DFT results

crystal, space group, system, method, result, lab value
TlSrIO₆, P-31c, -, r²SCAN, electron effective mass for density of states calculations 0.45 m₀; N_C (300 K) 7.5e+18 per cm³; gap to the next-higher conduction band 0.73 eV; effective mass of a hole (m*_h) 11 m₀; m_dh* 13 m₀; valence-band effective DOS at room temperature 1.2e+21 per cm³, -
tapiolite FeTa₂O₆, -, absolute temperature 600 K, r2SCAN+U, lattice thermal conductivity along the a axis 3.6 W/m-K; κ_L along b 3.6 W/m-K; LTC along the c-axis 3.2 W/m-K, -
SnO2, Fd-3m, -, rSCAN, computed direct band gap 2.572 eV, "SnO2 (rutile, P42/mnm): band gap = 3.59 eV"
BaCaOSe, P6₃mc, -, r²SCAN, computed band gap 3.49 eV, -
LaYIr₂Ga₂, P-3m1, -, r²SCAN, interband part of Im ε(ω) at a photon energy of 0.5 eV 63; interband part of Im ε(ω) at a photon energy of 0.75 eV 43; interband part of Im ε(ω) at a photon energy of 1 eV 23; interband part of Im ε(ω) at a photon energy of 1.25 eV 19; interband part of Im ε(ω) at a photon energy of 1.5 eV 19; interband part of Im ε(ω) at a photon energy of 2 eV 20, -
LiOsCl6, C2/m, -, r2SCAN+rVV10 shifted to the HSE06 gap, computed absorption onset relative to the band gap 0.18 eV; direct absorption edge (α = 10 μm⁻¹) 2.24 eV; direct optical absorption coefficient α at λ = 589 nm 2.6 per μm; η_max of an ideal 0.5 μm thick solar cell (direct transitions only) 22.1 %, -
scheelite-type NaTcO₄, I4₁/a, absolute temperature 300 K, r²SCAN, third- to second-order force ratio F_3/F_2 in percent at classical thermal displacements 14, -
CaMgMn₂O₄, R-3m, -, r²SCAN, site magnetic moment (max.) 4.20 μB; saturation magnetic polarisation J_s 0.00 T; min(E_non-FM) − E_FM -37 meV per magnetic atom, -